DFT results

Within r2SCAN, pyrochlore Tm$_{2}$Ti$_{2}$O$_{7}$ is found to have a frequency of the most intense Raman mode of 310 cm^-1, a % of total integrated Raman intensity in the dominant peak of 60, a scattering efficiency of the strongest Raman line of 640 ×10⁻⁹ per cm per sr, a sum of the scattering efficiencies of all Raman lines of 1100 ×10⁻⁹ per cm per sr and an average high-frequency dielectric constant ε$_{∞}$ of 5.39. Within PET-OMat-S (machine-learned potential), MnFe$_{2}$In in Fm$\bar{3}$m (remark: not the ground state) is found to have a lowest Γ-point phonon frequency excluding acoustic modes (imaginary reported as negative) of 191.6 cm^-1.